First-principles data

rhombohedral NiSnF₆ (R3̄) | PBEsol+U (remark: without LO-TO splitting) | ω_max(Γ): 600 cm^-1
cubic MnIr₇ (Fm3̄m) | r²SCAN | magnetic moment: 0.00 μB per atom
rhombohedral BiSb₃Te₆ (R3m) | r2SCAN shifted to the HSE06 gap + SOC | calculated onset–gap separation (E_onset − E_gap): 0.09 eV | absorption threshold for vertical transitions at α = 10 μm⁻¹: 0.83 eV | absorption coefficient at 589 nm from direct transitions: 110 per μm | ideal PCE at 0.5 μm absorber thickness (direct transitions only): 1.7 %
trigonal Sc₂HfIr₂ (P3̄m1) | r²SCAN | Vzz at the Sc nucleus: -2.58 ×10²¹ V/m² | quadrupole asymmetry parameter for scandium: 0.00 | Sc quadrupolar coupling magnitude: 13.7 MHz | highest-frequency Sc NQR line: 2.94 MHz | quadrupole asymmetry parameter for hafnium: 0.00
cubic WTa (Fd3̄m), keeping the WMo lattice | r²SCAN | room-temperature resistivity: 5.5 micro-ohm cm
tetragonal Fe₉Co₂Pt (P4/mmm) | SevenNet-0 (machine-learned potential) (remark: doubtful: it relaxed to a cell whose proportions differ from the given one's by over 8%) | isotropic shear modulus μ (Hill approximation): 41.58 GPa | Young's modulus E in the Hill approximation: 117.9 GPa | elastic stiffness coefficient c11: 308.1 GPa | elastic stiffness coefficient c12: 165.9 GPa | elastic stiffness coefficient c13: 243.6 GPa | elastic stiffness coefficient c33: 272.3 GPa
triclinic Au₆GaSi (P1̄) | r²SCAN | optical absorption per unit volume of a small spherical particle in water between 400 and 700 nm: 15 μm²/μm³ | optical absorption per unit volume of a small spherical particle in water between 700 and 1350 nm: 2.5 μm²/μm³
monoclinic C₅H₆N₄O (P2₁) | r2SCAN+D3(BJ) | conduction-band effective mass: 4.14 mₑ
RaThP2 (R-3m) | r2SCAN+rVV10 shifted to the HSE06 gap | static index of refraction (electronic only): 3.31 | electronic dielectric constant: 11.0 | refractive index n (λ = 589 nm): 3.21 | Δn (long-wavelength limit): 0.096 | optical birefringence at 589 nm: 0.311 | absorption threshold for vertical transitions at α = 1 μm⁻¹: 1.00 eV
(001) monoclinic Ba₂TiSe₄ surface (P2₁/m), Ba-terminated, with Se beneath, from the bulk band edges | r2SCAN+rVV10 | E_vac − E_VBM: 4.40 eV
LaRhAs (P-6m2) | r²SCAN | occupied As 4s band centre relative to EF: -11.10 eV | As 4p orbital occupancy per atom: 3.6 | occupied As 4p band centre relative to EF: -3.25 eV
triclinic Ag₂Mo₂O₇, Cd substitutional on Ag, Wyckoff site 2i, x = 0.23, y = 0.73, z = 0.54 | r2SCAN with HSE06 band edges (remark: further charges may be stable) | charge-state transition level (+/0) referenced to the VBM: 2.42 eV | charge-state transition level (+/0) under the CBM: 0.66 eV